Computed values

r2SCAN+SOC run on lithium indium diselenide (Pna21, #33) finished: depth of the split-off band below the valence-band maximum = 0.38 eV, spin splitting of the valence band = 0.00 meV, k-linear spin-splitting coefficient of the valence band = 0.12 eV Å, conduction-band spin splitting Δ_c = 0.00 meV
r2SCAN+SOC run on kesterite-type Ag2GeSe4Zn finished: depth of the split-off band below the valence-band maximum = 0.22 eV, spin splitting of the valence band = 27 meV, k-linear spin-splitting coefficient of the valence band = 0.39 eV Å, conduction-band spin splitting Δ_c = 0.00 meV, SOC-induced spin-splitting parameter α (conduction band) = 0.09 eV Å
r2SCAN+SOC run on CsLuS2 (R-3m) finished: depth of the split-off band below the valence-band maximum = 0.12 eV, spin splitting of the valence band = 0.00 meV, k-linear spin-splitting coefficient of the valence band = 0.00 eV Å, conduction-band spin splitting Δ_c = 0.00 meV, SOC-induced spin-splitting parameter α (conduction band) = 0.00 eV Å
r2SCAN+SOC run on GaMnRhTa (F-43m, #216) finished: depth of the split-off band below the valence-band maximum = 0.070 eV, spin splitting of the valence band = 0.00 meV, conduction-band spin splitting Δ_c = 0.00 meV
r2SCAN+SOC run on stannite Cu2HgSiTe4 (I-42m) finished: depth of the split-off band below the valence-band maximum = 0.52 eV, spin splitting of the valence band = 2 meV, k-linear spin-splitting coefficient of the valence band = 0.19 eV Å, conduction-band spin splitting Δ_c = 36 meV, SOC-induced spin-splitting parameter α (conduction band) = 0.97 eV Å
r2SCAN+SOC run on Ag2BaO2 (I41/amd, #141) finished: depth of the split-off band below the valence-band maximum = 0.24 eV, spin splitting of the valence band = 0.00 meV, k-linear spin-splitting coefficient of the valence band = 0.00 eV Å, conduction-band spin splitting Δ_c = 0.00 meV, SOC-induced spin-splitting parameter α (conduction band) = 0.00 eV Å
r2SCAN+SOC run on Cl6IrK2Na (I4/m, #87) finished: depth of the split-off band below the valence-band maximum = 0.60 eV, spin splitting of the valence band = 0.00 meV, k-linear spin-splitting coefficient of the valence band = 0.00 eV Å, conduction-band spin splitting Δ_c = 0.00 meV, SOC-induced spin-splitting parameter α (conduction band) = 0.00 eV Å
r2SCAN+SOC run on BaSrTe2 (R-3m, #166) finished: depth of the split-off band below the valence-band maximum = 0.84 eV, spin splitting of the valence band = 0.00 meV, k-linear spin-splitting coefficient of the valence band = 0.00 eV Å, conduction-band spin splitting Δ_c = 0.00 meV, SOC-induced spin-splitting parameter α (conduction band) = 0.00 eV Å